Calculated properties

formula  space group  system  theory  remark  result  expt.
LaAgSn2  P4/nmm, tetragonal  -  DFT (r2SCAN)  -  interband part of Im ε(ω) at a photon energy of 0.5 eV 82; interband part of Im ε(ω) at a photon energy of 0.75 eV 62; interband part of Im ε(ω) at a photon energy of 1 eV 39; interband part of Im ε(ω) at a photon energy of 1.25 eV 24; interband part of Im ε(ω) at a photon energy of 1.5 eV 16; interband part of Im ε(ω) at a photon energy of 2 eV 12  -
Ag2V2O7  C2/m, monoclinic  -  hybrid DFT (HSE06)  -  calculated minimum direct band gap 1.99 eV  -
Cu2ZnSnSe3S  P1  Li on Zn's site  hybrid DFT (HSE06)  -  (0/-) defect level above the top of the valence band 0.03 eV; (0/-) defect level below the bottom of the conduction band 0.87 eV  -
Ba2Eu2Cu2Ti2O11  P4/mmm, tetragonal  -  r2SCAN+U  -  occupation n_3d per Cu atom 9.2; occupied Cu 3d band centre relative to E_F -3.59 eV; occupation n_3d per Ti atom 1.9; occupied Ti 3d band centre relative to E_F -3.63 eV; occupation n_2p per O atom 5.0; occupied O 2p band centre relative to E_F -2.50 eV  -
AgInTeSe  Cc  Ag on In's site  r2SCAN+rVV10 with HSE06 band edges  further charges may be stable  no. of unpaired electrons for defect charge 0 2; no. of unpaired electrons for defect charge -1 1; no. of unpaired electrons for defect charge -2 0.00  -
YCuSnTe3  P21/m, monoclinic  -  r2SCAN+rVV10  -  V_zz(Sn) -4.31 ×10²¹ V/m²; electric field gradient asymmetry η at the tin nucleus 0.82  -
YWO4  Cmmm, orthorhombic  ε_biax = -3% in the (001) plane  hybrid DFT (HSE06)  -  calculated energy gap 0.00 eV  -
CuAu2In  P4/mmm  -  vdW-DF-C09  -  lowest optical phonon frequency at Γ (imaginary shown as negative) 63.48 cm^-1  -
interface of SrHfO3 with LaScO3 grown on BaSnO3(001)  -  -  a dielectric-dependent hybrid + SOC  this method failed a lab check: barrier for electrons  E_c(LaScO3) - E_c(SrHfO3) 0.183 eV  -
LaInOSe2  Aem2, orthorhombic  -  DFT (r2SCAN)  -  b-axis hole mass m_h,b 0.89 m₀; hole effective mass along the c axis 0.97 m₀; hole effective mass along the a axis 5.3 m₀  -
InAl2N3  Cmc21, orthorhombic  -  DD-r2SCANH with spin-orbit coupling  -  DD-r2SCANH minimum direct gap minus fundamental gap 0.00 eV  -
K4P2O7  P63/mmc, hexagonal  -  hybrid DFT (HSE06)  -  high-frequency dielectric constant 2.16; index of refraction 1.47; Δn 0.014; normal-incidence reflectivity from ε_∞ 0.036; α_el 15.1 Å³ per formula unit  K4P2O7 (phase not stated): refractive index 1.495 (at 589 nm, in the basal plane)